Simulation summary

Task: estimate the r2SCAN+rVV10 result for Ba$_{2}$IrNi (space group R3m).
Answer: ε″ (interband, 0.5 eV) 18, ε″ (interband, 0.75 eV) 18, ε″ (interband, 1 eV) 18, ε″ (interband, 1.25 eV) 23, ε″ (interband, 1.5 eV) 19 and ε″ (interband, 2 eV) 13

Q: What does r²SCAN give for Ba$_{20}$Ga$_{5}$O$_{44}$Rh$_{7}$ (space group Pm)?
A: The volume per atom is 16 Å³/atom.

Q: What does r²SCAN give for Al$_{2}$LaO$_{6}$Y (space group Imm2) (at 12 GPa)?
A: The longest center-to-vertex distance in the La coordination polyhedron is 2.891 Å and the volumetric strain is -5.100 %.

Q: What does HSE06+D3 give for Ga6Al2Se5S3 (space group P3m1) (+3% biaxial strain in the (0001) plane)?
A: The calculated minimum direct energy gap is 1.691 eV, the hole effective mass m$_{h}$* harmonically averaged over directions is 0.626 m_e, the strain energy E$_{s}$ is 16.00 meV/atom and the avg. in-plane stress (+ = tension) is 3.471 GPa.